Crystal & Space group & Theory & Result \\
\hline
SrMo(PO$_{4}$)$_{2}$ & No. 2 & r2SCAN+U & C$_{44}$ 35.8 GPa; C$_{55}$ 25.6 GPa; C$_{66}$ 21.1 GPa; C$_{14}$ 11.7 GPa; C$_{15}$ 30.4 GPa; C$_{16}$ 11.4 GPa \\
P2Te3 & C2/m & rVV10 & bulk elastic modulus 39 GPa \\
K$_{2}$TlLaBr$_{6}$ & No. 146 & r2SCAN + spin-orbit coupling & r2SCAN gap with SOC 3.76 eV \\
Rh3In & I4/mmm & hybrid DFT (HSE06) & calculated band gap 0.00 eV \\